Computed values

Within r²SCAN+D4, Mg2Zn3S4Te [R3m] is found to have a unit cell volume (hexagonal axes) of 670.1 Å³ and a number of formula units Z of 3.
Pd2Ga [Pnma] was studied in HSE, where its unit cell volume equals 175.8 Å³, its number of formula units Z equals 4 and its volume per atom equals 14.65 Å³.
Within r²SCAN, SnV2O6 [C2/c] is found to have a unit cell volume of 407.6 Å³ and a number of formula units Z of 4.
Co3Ga [I4/mmm] was studied in HSEsol (remark: doubtful: the cell isn't fully relaxed), where its cell volume V equals 92.35 Å³ and its number of formula units Z equals 2.
Within r²SCAN, Ta3RuB7 [Cmcm] is found to have a unit-cell volume of 413.2 Å³ and a number of atoms in the cell of 44.
Within GGA-PBE, GaSb is found to have a conventional cell volume of 239.5 Å³, a number of atoms in the cell of 8 and a volume per atom of 29.94 Å³.
RbSrCd4 [Pmma] was studied in r²SCAN, where its cell volume (Z = 2) equals 374.3 Å³.
Within r²SCAN, Fe6AlSi [P4/mmm] is found to have a unit cell volume of 93.84 Å³, a number of atoms in the cell of 8 and a volume per atom of 11.73 Å³.